DFT results

At the r²SCAN shifted to the HSE06 gap level, In2S3 (space group Fddd) shows a computed absorption onset relative to the band gap of 0.25 eV, a direct-transition absorption onset at α = 10 × 10⁴ cm⁻¹ of 2.90 eV, a direct-transition absorption coefficient α(589 nm) of 1.2 per μm and an ideal PCE at 0.5 μm absorber thickness (direct transitions only) of 18.1 %.